Calculated properties

r2SCAN+rVV10 predicts that Ni(001) in contact with YTaO4(010) (M′-fergusonite structure) has an interface spacing of 1.91 Å.
r2SCAN+U predicts that tetragonal Sr3Cr2O7 [I4/mmm, tetragonal] has a G-modulus of 92 GPa and a modulus of elasticity of 229 GPa.
r2SCAN gives rhombohedral Nb2V3W [R-3m, rhombohedral] a per-atom electron population of the occupied Nb(4d) states of 4.2, a band center ε_4d − EF of occupied Nb states of -1.57 eV, a per-atom electron population of the occupied V(3d) states of 3.9, a band center ε_3d − EF of occupied V states of -1.32 eV, a per-atom electron population of the occupied W(5d) states of 5.1 and a band center ε_5d − EF of occupied W states of -2.09 eV.
r2SCAN+rVV10 predicts that orthorhombic HfGeSi [Cmcm, orthorhombic] has a bulk elastic modulus of 131 GPa.
r2SCAN predicts that monoclinic Na3U2TaN6 [C2/m, monoclinic] has a me* at 7° from a of 1.0 m₀, an electron effective mass along the b axis of 1.0 m₀ and a me* at 7° from the ab-plane normal of 13 m₀.
r2SCAN predicts that tetragonal BeSnN2 [I-42d, tetragonal] has a highest polar LO phonon frequency of 803 1/cm.
r2SCAN gives PbSnO3 [Fd-3m] (at 4 GPa) a density of states within about 0.4 eV of the Fermi energy of 0.558 states/eV per atom.
r2SCAN+rVV10 predicts that orthorhombic Rb5H4Cl [Immm, orthorhombic] has an E(VB) − E(VB−1) of 0.07 eV.
r2SCAN with HSE06 band edges gives a N_O center in triclinic YCuW2O8 [P-1, triclinic] (site 2i at 0.46 0.3 0.52) (remark: further charges may be stable) an E_ZPL (electron capture, initial charge 0) of 1.78 eV, a relaxation energy for electron capture in charge state 0 of 0.42 eV, an avg. phonon energy (e⁻ capture at q = 0) of 65 meV, a lower bound to the Huang-Rhys S factor for electron capture at a centre in charge state 0 of 6.5, a classical ΔEb for nonradiative electron capture at charge 0 of 1.11 eV and an emission maximum assuming radiative electron capture by a center of charge 0 of 1.36 eV.
r2SCAN gives orthorhombic YIr2Ga5 [Immm, orthorhombic] an average imaginary part of the interband relative permittivity (800–2500 nm) of 33.
r2SCAN predicts that triclinic Sr2V2O7 [P-1, triclinic] has an elastic tensor component C24 of 3.0 GPa, an elastic tensor component C25 of -0.5 GPa, an elastic tensor component C26 of -11.6 GPa, an elastic tensor component C34 of -0.7 GPa, an elastic tensor component C35 of 4.0 GPa and an elastic tensor component C36 of -8.5 GPa.
r2SCAN predicts that monoclinic MgZn2(AsO4)2 [P2_1/c, monoclinic] (at 600 K) has a median heat-carrier MFP of 5.8 nm, a median speed of heat-carrying phonons of 2.4 km s⁻¹ and a median lifetime of the phonons responsible for heat conduction of 2.1 ps.